trigonal CaAs2O6 (P-31m), arsenic self-interstitial
functional: r²SCAN with HSE06 band edges
number of unpaired electrons in the +5 charge state: 0.00
number of unpaired electrons in the +3 charge state: 0.00
number of unpaired electrons in the +1 charge state: 0.00
number of unpaired electrons in the 0 charge state: 1
number of unpaired electrons in the -1 charge state: 0.00

orthorhombic Ba4B2ON4 (Cmce), nitrogen-on-boron antisite
functional: r²SCAN with HSE06 band edges
remark: further charges may be stable
number of unpaired electrons in the +2 charge state: 0.00
number of unpaired electrons in the 0 charge state: 0.00
number of unpaired electrons in the -1 charge state: 1

diamond-cubic germanium (Fd-3m), hafnium on a lattice site
functional: r²SCAN with HSE06 band edges
remark: further charges may be stable
number of unpaired electrons in the 0 charge state: 0.00
number of unpaired electrons in the -1 charge state: 1

triclinic Tl2SiS3 (P-1), silicon self-interstitial
functional: r²SCAN+rVV10 with HSE06 band edges
remark: further charges may be stable
number of unpaired electrons in the +4 charge state: 0.00
number of unpaired electrons in the +3 charge state: 1
number of unpaired electrons in the +2 charge state: 0.00
number of unpaired electrons in the +1 charge state: 1
number of unpaired electrons in the 0 charge state: 0.00

hexagonal Rb2ThF6 (P-62m), fluorine self-interstitial
functional: r²SCAN with HSE06 band edges
number of unpaired electrons in the +1 charge state: 0.00
number of unpaired electrons in the 0 charge state: 1
number of unpaired electrons in the -1 charge state: 0.00

tetragonal Na5Pr4Si4O16F (I-4), nitrogen on the oxygen site, at (x, y, z) = (0.05, 0.18, 0.22), Wyckoff 8g
functional: r²SCAN with HSE06 band edges
number of unpaired electrons in the +1 charge state: 2
number of unpaired electrons in the 0 charge state: 1
number of unpaired electrons in the -1 charge state: 0.00

rhombohedral In6TeO12 (R-3), magnesium on the indium site
functional: r²SCAN with HSE06 band edges
number of unpaired electrons in the +2 charge state: 1
number of unpaired electrons in the +1 charge state: 0.00
number of unpaired electrons in the 0 charge state: 1
number of unpaired electrons in the -1 charge state: 0.00

triclinic Cd(CH4N2S)2(SCN)2·2H2O (P-1), indium on the cadmium site
functional: r²SCAN+rVV10 with HSE06 band edges
number of unpaired electrons in the +1 charge state: 0.00
number of unpaired electrons in the 0 charge state: 1
number of unpaired electrons in the -1 charge state: 0.00